First-principles data

r²SCAN+SOC run on tetragonal Mg2SnO4 (P4122), electrons as charge carriers finished: highest power factor over relaxation time (600 K) = 6.7 ×10¹⁰ W/(m K² s), highest power factor over relaxation time (900 K) = 12 ×10¹⁰ W/(m K² s)
r²SCAN+rVV10 run on CaYbAsCl (R3m) finished: electrons per atom (filled shells, Yb 5d) = 1.5, electrons per atom (filled shells, Yb 4f) = 13.8, band centre from the Fermi level (filled shells, Yb 4f) = -0.13 eV, electrons per atom (filled shells, As 4s) = 1.5, band centre from the Fermi level (filled shells, As 4s) = -10.73 eV, electrons per atom (filled shells, As 4p) = 4.4
r²SCAN run on cubic Ra2AmSnO6 (Fm-3m) finished: sizes of spin moments (with spin-orbit coupling, Am) = 4.38 μB, net spin moment (with spin-orbit coupling) = 4.83 μB per formula unit
r²SCAN+rVV10 shifted to the HSE06 gap run on monoclinic Al2Te3 (Cc) finished: refractive index at 589 nm (nearly perpendicular to the bc plane) = 2.97, refractive index at 589 nm (along b) = 2.98, refractive index at 589 nm (at 7° from c) = 3.03
HSE06 run on CaNi2O4 (P-1) finished: calculated band gap = 2.35 eV
r²SCAN+U run on monoclinic Fe4OF6 (C2/c) finished: shear modulus = 37.7 GPa, Young's modulus = 102 GPa, Poisson ratio = 0.35, density = 4.62 g/cm³, hydrostatic bulk modulus = 116 GPa, universal anisotropy index = 0.37
r²SCAN run on trigonal NaSbTeO6 (P-31c) finished: mean Bader charge (Na) = 0.91 e, mean Bader charge (Sb) = 3.04 e, mean Bader charge (Te) = 3.40 e, mean Bader charge (O) = -1.23 e
r²SCAN+rVV10 run on orthorhombic BaCaMgSbP (Cmc21) finished: energy above hull = 21 meV/atom, cohesive energy = 3.72 eV/atom, density = 3.92 g/cm³, formation energy with spin-orbit coupling = -1.201 eV/atom